Formula	Space group	System	Method	Remark	Result
FrRb2Ag3As2	R-3m	-	r2SCAN	-	calculated minimum direct band gap 1.593 eV
monoclinic Ta4Nb4HfTiC10	P2/m	-	PBEsol	-	density of states N(E) averaged over approximately EF ± 0.4 eV 0.305 states/eV per atom; ΔE_mix vs. R-3m Ta2Nb2TiC5 and R-3m Ta2Nb2HfC5 4.002 meV/atom
monoclinic Bi3SbS3	P2_1/m	(100)-plane biaxial strain: +2%, cell clamped out of plane	LDA	-	hole eff. mass (directional harmonic avg.) 0.443 m_e
rhombohedral SiP	R-3m	valence-band holes	r2SCAN + spin-orbit coupling	The undoped crystal's own electrons and holes change the coefficient by 10 μV/K or more up to 10¹⁸ per cm³ at 600 K and up to 10¹⁹ at 900 K, and the second set's often at heavier doping and lower temperature too. Those values hang on the gap, and on giving electrons and holes the same relaxation time. r2SCAN usually makes a gap too narrow. HSE06 gives these bands a gap of 1.09 eV	thermopower at 600 K for a doping level of 1e+18 cm⁻³ 518 μV K⁻¹; thermopower at 600 K for a doping level of 1e+19 cm⁻³ 332 μV K⁻¹; thermopower at 600 K for a doping level of 1e+20 cm⁻³ 147 μV K⁻¹
tetragonal Ba2MnF7	I4cm	-	r2SCAN+U	-	maximum magnetic moment on an individual atom 3.26 μB; saturation magnetic polarisation Js 0.00 T; energy of the lowest non-ferromagnetic order relative to the ferromagnetic state -43 meV per magnetic atom
tetragonal ScMg2In5	I4/mmm	-	r2SCAN	-	EFG tensor eigenvalue Vzz for Sc -0.59 ×10²¹ V/m²; Sc quadrupolar asymmetry parameter ηQ 0.00; magnitude of the Sc quadrupole coupling constant 3.13 MHz; highest pure quadrupole resonance frequency of scandium 0.670 MHz; EFG tensor eigenvalue Vzz for Mg 0.79 ×10²¹ V/m²; Mg quadrupolar asymmetry parameter ηQ 0.51
monoclinic C9H17NO6	P2_1	-	r2SCAN+rVV10 and r2SCAN	-	centre wavenumber of the strongest Raman band 3018 cm-1; integrated intensity of the strongest Raman line as a percentage of the total 9; Raman efficiency (strongest line) 48 ×10⁻⁹ per cm per sr; total Raman efficiency S_tot 530 ×10⁻⁹ per cm per sr; mean optical dielectric constant 2.50
tetragonal MgAu4Al3	I4/mmm	-	r2SCAN	-	maximum ρλ over the transport axes 11.7 ×10⁻¹⁶ Ω m²
rhombohedral Sc2Pd3Au3	R32	-	r2SCAN	-	unscreened Drude plasma energy 3.97 eV; lowest plasmon energy 10.13 eV; solar absorptance αs (opaque) 47 %; daylight transmission at 10 nm thickness 23 %; width of the photon-energy range with hyperbolic dispersion 0.00 eV; absorptive part ε2 of the interband dielectric function averaged from 800 to 2500 nm 20
YB2C	P42/mbc	-	r2SCAN	-	ωp 2.09 eV; vF,rms 3.82 ×10⁵ m/s; ρ·λ 46.3 ×10⁻¹⁶ Ω m²; lowest plasma frequency ωp 1.72 eV; maximum plasma frequency 2.67 eV; figure of merit ρλ along the optimal transport axis 29.6 ×10⁻¹⁶ Ω m²
triclinic P2S7	P-1	-	r2SCAN+rVV10	-	mean Bader charge on phosphorus atoms 1.61 e; mean Bader charge on sulfur atoms -0.46 e
Rh5AgZn6	Immm	-	r2SCAN	-	closest Rh–Zn contact distance 2.55 Å; closest Ag–Zn contact distance 2.65 Å
rhombohedral GaVF6	R-3	-	r2SCAN+U	-	compression modulus 37 GPa
monoclinic Sr8Ni3N8	C2/m	-	r2SCAN	-	energy above hull (E_hull) 92 meV/atom; cohesive energy 4.13 eV atom⁻¹; crystal density 4.64 g/cc
tetragonal Ti4WPd3	P4/mmm	-	PET-MAD-S 1.6 (machine-learned potential)	-	G_VRH 27.84 GPa; modulus of elasticity (Hill average) 78.72 GPa; second-order elastic constant C11 172.0 GPa; second-order elastic constant C12 166.5 GPa; second-order elastic constant C13 126.1 GPa; second-order elastic constant C33 189.1 GPa
rhombohedral CaHf(BO3)2	R-3	valence-band holes	HSE06 + spin-orbit coupling	-	thermopower at 900 K for a doping level of 1e+18 cm⁻³ 831 μV K⁻¹; thermopower at 900 K for a doping level of 1e+19 cm⁻³ 633 μV K⁻¹; thermopower at 900 K for a doping level of 1e+20 cm⁻³ 434 μV K⁻¹; thermopower at 900 K for a doping level of 1e+21 cm⁻³ 238 μV K⁻¹